| formula | symmetry | case | functional | remark | calculated electronic band gap [eV] |
|---|---|---|---|---|---|
| hexagonal K5AuP2 | P63/mmc | - | HSE06 hybrid DFT | - | 1.23 |
| rhombohedral ruthenium sesquioxide | R-3c | - | HSE06 hybrid DFT | - | 0.62 |
| tetragonal Cd2InVAs4 | I-4 | +1.5% isotropic strain within the (001) plane | HSE03 | doubtful: the k-points may have missed a band edge, or a crossing of bands | 0.42 |
| triclinic Fe3TaSe5 | P-1 | - | r2SCAN+rVV10 | - | 0.00 |